Simulation summary

Within DFT-r2SCAN, ErAl3 in R-3m (remark: metallic, and in good metals electrons carry most of the heat) is found to have a bulk over shear modulus of 1.24, a longitudinal sound speed of 5.63 km/s, a transverse sound speed of 3.51 km/s, a mean sound speed of 3.87 km/s, a Debye temperature of 434 K and a minimum lattice thermal conductivity of 1.0 W/(m K). tantalum iridium telluride in No. 8 was studied in r²SCAN+rVV10 (remark: metallic, and in good metals electrons carry most of the heat), where its bulk over shear modulus equals 2.04, its longitudinal sound speed equals 2.66 km/s, its transverse sound speed equals 1.45 km/s, its mean sound speed equals 1.61 km/s, its Debye temperature equals 160 K and its minimum lattice thermal conductivity equals 0.34 W/(m K). Within DFT-r2SCAN, HfAgAu₄ in No. 12 (remark: metallic, and in good metals electrons carry most of the heat) is found to have a bulk over shear modulus of 4.85, a longitudinal sound speed of 3.28 km/s, a transverse sound speed of 1.32 km/s, a mean sound speed of 1.49 km/s, a Debye temperature of 170 K and a minimum lattice thermal conductivity of 0.48 W/(m K). Within DFT-r2SCAN, Pd₆AgZn in No. 123 (remark: metallic, and in good metals electrons carry most of the heat) is found to have a bulk over shear modulus of 4.22, a longitudinal sound speed of 4.40 km/s, a transverse sound speed of 1.87 km/s, a mean sound speed of 2.11 km/s, a Debye temperature of 255 K and a minimum lattice thermal conductivity of 0.74 W/(m K). Within DFT-r2SCAN, Y6Zn5Sn in Immm (remark: metallic, and in good metals electrons carry most of the heat) is found to have a bulk over shear modulus of 1.71, a longitudinal sound speed of 4.48 km/s, a transverse sound speed of 2.57 km/s, a mean sound speed of 2.85 km/s, a Debye temperature of 297 K and a minimum lattice thermal conductivity of 0.66 W/(m K). Within DFT-r2SCAN, Zn₂GeSiP₄ in No. 82 is found to have a bulk over shear modulus of 1.55, a longitudinal sound speed of 6.60 km/s, a transverse sound speed of 3.88 km/s, a mean sound speed of 4.31 km/s, a Debye temperature of 477 K and a minimum lattice thermal conductivity of 1.1 W/(m K). ScGaF₆ in No. 225 was studied in DFT-r2SCAN, where its bulk over shear modulus equals 2.17, its longitudinal sound speed equals 7.49 km/s, its transverse sound speed equals 4.00 km/s, its mean sound speed equals 4.47 km/s, its Debye temperature equals 543 K and its minimum lattice thermal conductivity equals 1.4 W/(m K). CaBiCr2O6 in Pmn21 was studied in r²SCAN+U, where its bulk over shear modulus equals 2.16, its longitudinal sound speed equals 6.75 km/s, its transverse sound speed equals 3.61 km/s, its mean sound speed equals 4.03 km/s, its Debye temperature equals 538 K and its minimum lattice thermal conductivity equals 1.6 W/(m K).